First-principles data

| Compound | Space group | Functional | Energy of mixing from ZnTe and ZnS in the F-43m structure [meV/atom] |
|---|---|---|---|
| ordered ZnTe0.75S0.25 | #215 | PET-MAD-S 1.6 (machine-learned potential) | 43.35 |